Computed values

When a (101) slab of tetragonal Sr2CoOsO6 (outermost layer half a plane of Co, subsurface O) is calculated with r2SCAN, the outer atoms move out from slab middle (Co) is -0.61 Å.

When Pnma CaSc2O4(001) on F-43m CdTe(110) is calculated with r²SCAN+rVV10, the work of separation is 0.56 J/m², the shortest distance across is 2.19 Å and the interface dipole is -0.53 eV.

We ran HSE06 on Al2 Mo1 Ti3 [P4/mmm] (under an applied pressure of 2 GPa) and found that its calculated band gap is 0.00 eV.

When Mg1 O6 W2 [Pmn21] is calculated with r²SCAN+U, the highest phonon frequency is 869 cm-1, the highest longitudinal phonon frequency at gamma is 869 cm-1, the mean phonon frequency is 369 cm-1, the Debye temperature of the mean phonon frequency is 709 K, the widest phonon gap is 73 cm-1 and the zero point energy is 68.7 meV/atom.

We ran r2SCAN on Al3 Cu1 Y2 [Cm] and found that its mean Bader basin volume (Y) is 16.7 Å³, its mean Bader basin volume (Cu) is 23.9 Å³ and its mean Bader basin volume (Al) is 21.4 Å³.

We ran r2SCAN on ordered In0.75Ga0.25P0.75As0.25 [Cm] ((001) biaxial strain, ε = -1.2%) and found that its lowest optical phonon at the zone centre (negative if imaginary) is 49.02 cm⁻¹.

When ThCoGa [P-62m] is calculated with r2SCAN, the phonon-limited resistivity at 300 K is 57.0 μΩ cm.

When an O interstitial (O_i) in Cr1 K3 Mn1 O8 [R3m] is calculated with r²SCAN with HSE06 band edges, the zero phonon line (electron capture at charge +1) is 1.16 eV, the relaxation energy (electron capture at charge +1) is 0.73 eV, the mean phonon energy (electron capture at charge +1) is 82 meV, the lower bound on the Huang Rhys factor (electron capture at charge +1) is 8.9 and the classical barrier to nonradiative capture (electron capture at charge +1) is 0.07 eV.

When B7 Fe1 Hf3 [Cmcm] is calculated with r2SCAN, the volume is 9.7 Å³/atom.

When YBiTe [I4/mmm] is calculated with r²SCAN+rVV10, the bulk modulus is 63 GPa.

When ZrSb2 [I4/mcm] is calculated with PBEsol, the lowest optical phonon at the zone centre (negative if imaginary) is 55.21 cm⁻¹.

When Ru3 Ta4 W1 [P4/mmm] is calculated with HSE06, the density of states within about 0.2 eV of the Fermi level is 0.628 states/eV per atom.

When F6 K1 Rb2 Ru1 [C2/m] is calculated with HSE06, the calculated least direct gap is 2.67 eV.

When ThRu4Ge2 [P42/mnm] is calculated with r2SCAN, the calculated band gap is 0.00 eV.

When Ce1 K2 Na2 S4 [C2/m] is calculated with r²SCAN + spin-orbit coupling, the valence spin splitting is 0.00 meV, the valence spin splitting coefficient α is 0.00 eV Å, the conduction spin splitting is 0.00 meV and the conduction spin splitting coefficient α is 0.00 eV Å.

When B1 Cl1 Mg2 N2 [Pbca] (T/K = 300) is calculated with r2SCAN, the frequency below which heat is carried (50%) is 54 cm-1 and the frequency below which heat is carried (90%) is 294 cm-1.